Computed values

* CaO2 [C2/c]: DFT-PBEsol cell volume V (Z = 4) 149.3 Å³
* Hg2SnCl6 [I-4, #82]: r2SCAN+rVV10 cell volume V (Z = 2) 564.1 Å³
* Mo3P2 [P4/mbm, #127]: DFT-PBEsol cell volume V 138.1 Å³, number of atoms in the cell 10
* B3 aluminum monophosphide: GFN1-xTB (tight binding) cell volume V 171.9 Å³, number of formula units Z 4